DFT results

Task: estimate the r²SCAN+rVV10 with HSE06 band edges result for Ta on W's site in 2H-WTe2 (P63/mmc).
Answer: trap level Et − Ev (0/-1) 0.08 eV and trap depth Ec − Et (0/-1) 1.16 eV

Task: estimate the r²SCAN+rVV10 with HSE06 band edges result for a missing sulfur atom in RbS2Y (R-3m) (remark: further charges may be stable).
Answer: trap level Et − Ev (+2/+1) 1.75 eV, trap depth Ec − Et (+2/+1) 1.51 eV, trap level Et − Ev (+1/0) 2.85 eV and trap depth Ec − Et (+1/0) 0.42 eV

Task: estimate the PBE0 result for a sulfur substitutional on oxygen neighboring a magnesium substitutional on hafnium in monoclinic HfO2 (remark: Mg_Hf–S_O(+6) may not be converged; Mg_Hf–S_O(+4) may not be converged).
Answer: trap level Et − Ev (+6/+4) 1.07 eV

Task: estimate the r²SCAN with HSE06 band edges result for Zn on As's site in CaZn2As2 (P-3m1).
Answer: trap level Et − Ev (+1/0) 0.32 eV, trap depth Ec − Et (+1/0) 0.97 eV, trap level Et − Ev (0/-1) 0.56 eV, trap depth Ec − Et (0/-1) 0.72 eV, trap level Et − Ev (-1/-2) 0.93 eV and trap depth Ec − Et (-1/-2) 0.36 eV

Q: What does HSE06 hybrid DFT give for Al on Si's site in beta-Sr2SiO4 (P21/c)?
A: The trap level Et − Ev (0/-1) is 1.27 eV and the trap depth Ec − Et (0/-1) is 5.07 eV.

Q: What does HSE06 hybrid DFT give for interstitial hydrogen neighboring a missing molybdenum atom in 2H-MoS2 (P63/mmc) (remark: v_Mo–H_i(-3) may not be converged)?
A: The trap level Et − Ev (-2/-3) is 1.40 eV and the trap depth Ec − Et (-2/-3) is 0.04 eV.

Task: estimate the HSE06 hybrid DFT result for a hafnium-on-magnesium antisite in HfMg2O4 (C2/m) (remark: further charges may be stable).
Answer: trap level Et − Ev (+2/+1) 4.81 eV, trap depth Ec − Et (+2/+1) 0.68 eV, trap level Et − Ev (+1/0) 4.92 eV and trap depth Ec − Et (+1/0) 0.56 eV

Q: What does HSE06 hybrid DFT give for interstitial hydrogen neighboring a nitrogen substitutional on oxygen in A-La2O3 (remark: the host may rearrange around N_O–H_i(+2))?
A: The trap level Et − Ev (+2/0) is 1.56 eV and the trap depth Ec − Et (+2/0) is 3.75 eV.

Task: estimate the HSE06 hybrid DFT result for a chlorine substitutional on nitrogen in amorphous N0.5714Si0.4286 (site-averaged) (remark: this method failed its lab check in oxides; a learned potential made the glass; the carrier often lies away from the defect).
Answer: trap level Et − Ev (0/-1) 2.61 eV and trap depth Ec − Et (0/-1) 1.60 eV

Q: What does DD-RSH-CAM give for a missing selenium atom in Er2MgSe4 (Fd-3m) (remark: further charges may be stable; 4f levels left out)?
A: The trap level Et − Ev (+2/0) is 2.37 eV and the trap depth Ec − Et (+2/0) is 0.26 eV.

Task: estimate the r²SCAN with HSE06 band edges result for interstitial hydrogen in B2K2O6Zr (R-3m).
Answer: trap level Et − Ev (+1/-1) 3.26 eV and trap depth Ec − Et (+1/-1) 2.04 eV

Task: estimate the r2SCAN meta-GGA result for a fluorine substitutional on oxygen neighboring a calcium substitutional on gallium in β-Ga2O3.
Answer: trap level Et − Ev (+1/0) -0.10 eV

Task: estimate the HSE06 hybrid DFT result for a tantalum-on-zinc antisite in N3TaZn2 (Cmc21).
Answer: trap level Et − Ev (+3/+2) 2.01 eV, trap depth Ec − Et (+3/+2) 1.48 eV, trap level Et − Ev (+2/+1) 2.03 eV, trap depth Ec − Et (+2/+1) 1.47 eV, trap level Et − Ev (+1/0) 3.11 eV and trap depth Ec − Et (+1/0) 0.39 eV

Task: estimate the r²SCAN with HSE06 band edges result for a copper substitutional on zinc in O3SeZn (Pnma).
Answer: trap level Et − Ev (+1/0) 0.71 eV, trap depth Ec − Et (+1/0) 4.47 eV, trap level Et − Ev (0/-1) 2.71 eV and trap depth Ec − Et (0/-1) 2.47 eV

Task: estimate the HSE06 hybrid DFT result for a missing tellurium atom in CdHgSeTe (R3m) (remark: further charges may be stable).
Answer: trap level Et − Ev (+2/0) 0.38 eV and trap depth Ec − Et (+2/0) 0.02 eV

Task: estimate the r²SCAN+rVV10 with HSE06 band edges result for a chlorine substitutional on sulfur in S2Zr (R-3m) (Wyckoff position 6c at (0, 0, 0.21)).
Answer: trap level Et − Ev (+1/0) 1.62 eV and trap depth Ec − Et (+1/0) 0.02 eV

Task: estimate the HSE06 hybrid DFT result for a native oxygen interstitial in AsNbO5 (P4/n).
Answer: trap level Et − Ev (+2/+1) 0.18 eV and trap depth Ec − Et (+2/+1) 4.65 eV

Q: What does HSE06 hybrid DFT give for a native gallium interstitial in Ga4O9Sr3 (P-1)?
A: The trap level Et − Ev (+3/+1) is 2.57 eV and the trap depth Ec − Et (+3/+1) is 2.12 eV.

Q: What does HSE06 hybrid DFT give for interstitial H in SrSnO3 (Imma) (remark: The perfect crystal gains by a distortion that a defect or a carrier set off in another calculation, so it is probably unstable at 0 K, and these numbers are for the undistorted form)?
A: The trap level Et − Ev (+1/0) is 3.45 eV and the trap depth Ec − Et (+1/0) is 0.02 eV.

Task: estimate the HSE06 hybrid DFT result for Li on Sr's site in Sr(NO3)2 (Pa-3) (remark: further charges may be stable).
Answer: trap level Et − Ev (0/-1) 1.10 eV and trap depth Ec − Et (0/-1) 4.78 eV

Q: What does r2SCAN meta-GGA give for a tungsten substitutional on indium in bixbyite In2O3 (remark: at or just beyond a band edge in HSE06)?
A: The trap level Et − Ev (+3/+2) is 1.94 eV.

Task: estimate the DD-RSH-CAM result for interstitial H in chalcopyrite CdSiAs2 (I-42d).
Answer: trap level Et − Ev (+1/-1) 0.97 eV and trap depth Ec − Et (+1/-1) 0.54 eV

Task: estimate the r²SCAN+rVV10 with HSE06 band edges result for a missing tellurium atom in BeTe4Zn3 (P-43m) (remark: further charges may be stable).
Answer: trap level Et − Ev (+2/0) 0.80 eV, trap depth Ec − Et (+2/0) 1.98 eV, trap level Et − Ev (0/-2) 1.58 eV and trap depth Ec − Et (0/-2) 1.20 eV

Q: What does HSE06 hybrid DFT give for N vacancy in Ca2NbN3 (C2/c) (site 8f at 0.14 0.44 0.06) (remark: further charges may be stable)?
A: The trap level Et − Ev (+3/+2) is 0.51 eV, the trap depth Ec − Et (+3/+2) is 1.54 eV, the trap level Et − Ev (+2/+1) is 1.18 eV and the trap depth Ec − Et (+2/+1) is 0.87 eV.

Experimentally, AlN (wurtzite, P63mc) has a defect level above the valence band of 740 meV (film, for Zn, acceptor, photoluminescence).
Task: estimate the HSE06 hybrid DFT result for Zn on Al's site in wurtzite AlN (P63mc) (remark: further charges may be stable).
Answer: trap level Et − Ev (+1/0) 0.17 eV, trap depth Ec − Et (+1/0) 5.43 eV, trap level Et − Ev (0/-1) 0.93 eV and trap depth Ec − Et (0/-1) 4.67 eV

Q: What does HSE06 hybrid DFT give for C on O's site next to Ga on Si's site in alpha-quartz SiO2 (P3221) (remark: C_O–Ga_Si(-3) may not be converged; C_O–Ga_Si can rearrange into a lower defect)?
A: The trap level Et − Ev (-2/-3) is 6.39 eV and the trap depth Ec − Et (-2/-3) is 1.40 eV.

Task: estimate the HSE06 hybrid DFT result for Fe on Mg's site in β-MgMoO4 (C2/m) (site 4i at 0.2 0 0.36).
Answer: trap level Et − Ev (+1/0) 2.72 eV and trap depth Ec − Et (+1/0) 2.48 eV

Q: What does HSE06 hybrid DFT give for interstitial hydrogen in AsBBa3O3 (P63/mmc)?
A: The trap level Et − Ev (+1/-1) is 1.09 eV and the trap depth Ec − Et (+1/-1) is 1.20 eV.

Q: What does HSE06 hybrid DFT give for an oxygen substitutional on phosphorus in BeCdGe2P4 (I-4)?
A: The trap level Et − Ev (+1/0) is 0.26 eV, the trap depth Ec − Et (+1/0) is 1.46 eV, the trap level Et − Ev (0/-1) is 0.68 eV and the trap depth Ec − Et (0/-1) is 1.03 eV.

Task: estimate the DD-RSH-CAM result for Nb on Hf's site in Hf3ZrO8 (I-42m) (site 2a at 0 0 0).
Answer: trap level Et − Ev (+1/0) 4.39 eV, trap depth Ec − Et (+1/0) 2.82 eV, trap level Et − Ev (0/-1) 4.94 eV and trap depth Ec − Et (0/-1) 2.27 eV

Q: What does r²SCAN with HSE06 band edges give for a fluorine substitutional on oxygen in scheelite-type MoO4Sr (I41/a)?
A: The trap level Et − Ev (+1/0) is 3.76 eV and the trap depth Ec − Et (+1/0) is 1.49 eV.

Q: What does r²SCAN+rVV10 with HSE06 band edges give for a tellurium substitutional on antimony in kermesite (OS2Sb2) (Wyckoff site 2i, x = 0.04, y = 0.67, z = 0.13) (remark: further charges may be stable)?
A: The trap level Et − Ev (+1/0) is 1.83 eV.